Computed values

Ni5Sb [Cmmm] by r²SCAN → unit cell volume 141.8 Å³, number of atoms in the cell 12
K<sub>4</sub>ZnAs<sub>2</sub> [R-3m] by LDA → cell volume V (hexagonal axes) 704.8 Å³, number of formula units Z 3
Be<sub>2</sub>CdHgTe<sub>4</sub> [I-4] by r2SCAN0 → conventional cell volume (16 atoms) 444.0 Å³, volume per atom 27.75 Å³
BiOBr [Pnma] by GGA-PBE → unit cell volume (Z = 4) 279.1 Å³
Sr2CuAg2 [C2/m] by r²SCAN → unit-cell volume (Z = 4) 546.4 Å³
BaHfPb<sub>2</sub>O<sub>6</sub> [P4mm] by HSE → cell volume V 148.4 Å³, number of atoms in the cell 10
TiPdSi [Pnma] by r2SCAN+D3(BJ) → cell volume V (12 atoms) 173.3 Å³
TaWMo<sub>2</sub>N<sub>4</sub> [Amm2] by GGA-PBEsol → volume of the unit cell 162.0 Å³, number of atoms in the cell 16, volume per atom 10.13 Å³
LaPd<sub>4</sub>Zn [Cmmm] by r²SCAN → cell volume V (12 atoms) 217.5 Å³
Y2Ni2S5 [Cmc21] by r²SCAN → volume of the unit cell (36 atoms) 648.0 Å³, volume per atom 18.00 Å³
CdZn3SeTe3 [Amm2] by r2SCAN+SOC → unit-cell volume 458.0 Å³, number of formula units Z 2
wurtzite CdTe [P6<sub>3</sub>mc] by PET-OMAD-S (machine-learned potential) → volume of the unit cell 137.1 Å³, number of atoms in the cell 4
Y<sub>2</sub>Cu<sub>2</sub>O<sub>5</sub> [C2/m] by GGA-PBEsol → unit cell volume (Z = 2) 214.8 Å³
IrPd2AgO6 [R3] by r²SCAN → conventional cell volume (hexagonal axes, Z = 3) 353.0 Å³, volume per atom 11.77 Å³
In<sub>4</sub>Al<sub>2</sub>AsP<sub>5</sub> [P3m1] by HSE → cell volume V (Z = 1) 291.2 Å³
TlAg₂RuCl₈ [#10] by r2SCAN+rVV10 → volume of the conventional unit cell 282.8 Å³, number of atoms in the cell 12, volume per atom 23.57 Å³
Fe12SiGe3 [Pm-3m] by GGA-PBEsol → cell volume V 176.5 Å³, number of formula units Z 1
TiMoRuCo [Pmmm] by PET-OMat-S (machine-learned potential) → volume of the unit cell 56.09 Å³, number of formula units Z 1
Ti<sub>5</sub>FeCo<sub>4</sub> [P4/mmm] by r²SCAN → unit cell volume (10 atoms) 133.1 Å³
In<sub>6</sub>AlP<sub>5</sub>Sb<sub>2</sub> [R3m] by MACE-MPA-0+D3(BJ) (machine-learned potential) → cell volume (hexagonal axes) 1144 Å³, number of formula units Z 3
V<sub>2</sub>SiO<sub>4</sub> [Imma] by r²SCAN → cell volume (Z = 8) 565.0 Å³
Tc<sub>2</sub>MnAs [Fm-3m] by r²SCAN → unit cell volume 216.5 Å³, number of atoms in the cell 16, volume per atom 13.53 Å³
Co5Al6 [P-3m1] by r²SCAN → volume of the unit cell 135.0 Å³, number of formula units Z 1
Li<sub>2</sub>WS<sub>4</sub> [I-42m] by vdW-DF2 → unit cell volume 366.6 Å³, number of atoms in the cell 14
Sr2PbO4 [Pbam] by r2SCAN+rVV10 → unit cell volume 216.9 Å³, number of formula units Z 2
Ru<sub>3</sub>SiGe<sub>4</sub> [P3m1] by GGA-PBEsol → cell volume (Z = 1) 139.7 Å³
SnS<sub>2</sub> [I-42d] by r²SCAN → volume of the conventional unit cell (Z = 4) 347.4 Å³
CH<sub>7</sub>N<sub>7</sub>O<sub>4</sub> [Pc] by r2SCAN+D4 → conventional cell volume (38 atoms) 341.1 Å³
Ta<sub>7</sub>VAu<sub>4</sub> [I4mm] by GGA-PBEsol → volume of the conventional unit cell (24 atoms) 408.1 Å³
TiRhCoPb [R3m] by PET-OMat-S (machine-learned potential) → unit cell volume (hexagonal axes, Z = 3) 192.1 Å³, volume per atom 16.01 Å³
CdAlAsSe [R3m] by PET-OMAD-S (machine-learned potential) → unit-cell volume (hexagonal axes) 301.4 Å³, number of formula units Z 3
KFeI<sub>4</sub> [P-1] by r2SCAN+rVV10 → unit-cell volume (12 atoms) 522.0 Å³